Computed values

strontium copper oxide (Sr2Cu3O5) [Cmmm]; rev-vdW-DF2; ΔEf -1.6 eV per atom
Pd2Cd3 [P-3m1], on the lattice of Pd2In3; WC; density of states N(E) averaged over approximately EF ± 0.2 eV 0.385 states/eV per atom
barium strontium oxide (BaSrO2) [P6_3/mmc]; DFT-PBE; net spin moment 0.0 Bohr magnetons per atom
AcGaAlH [P3m1], temperature: 300, bands: hse06, carriers: holes, doping: 19; AMSET without the carriers' screening of phonons (r2SCAN's bands fitted to HSE06's, with spin-orbit coupling); AMSET-predicted Seebeck coefficient α at nh = 10¹⁹ cm⁻³ and T = 300 K 123 μV K⁻¹
chalcopyrite MgSiP2; an optimally tuned hybrid; calculated bandgap energy 2.2 eV [expt.: band gap 2.03 eV (chalcopyrite, 298 K, pseudodirect, E perpendicular to c, photoconductivity)]
TiAgNiAl intermetallic [P4mm]; MACE-MPA-0 (machine-learned potential); lowest Γ-point phonon frequency excluding acoustic modes (imaginary reported as negative) 93.87 1/cm
LiTcGa2 intermetallic [I4/mmm]; DFT (r2SCAN); volumetric mass density 7.52 g/cm³; crystal binding energy relative to isolated atoms 3.64 eV per atom; DOS(EF) 0.07 per eV per atom
delafossite InCuO2; HSE03; calculated bandgap energy 1.4 eV
magnesium mercury selenide (MgHgSe2) [P-4m2], on the lattice of MgCdSe2; HSE06@PBE; calculated bandgap energy 1.5 eV
In2B3As5 [Fmm2], at 0.5 GPa; DFT (LDA); density of states N(E) averaged over approximately EF ± 0.2 eV 0.349 states/eV per atom
Li2Si2O5 [Ccc2]; DFT (r2SCAN); proportion of the positive part of the thermal expansion coefficient α at 300 K cancelled by phonons with Grüneisen parameter γ < 0, from the r2SCAN functional 13 %
In2AlN3 [P-3m1]; DFT (r2SCAN); calculated bandgap energy 1.7 eV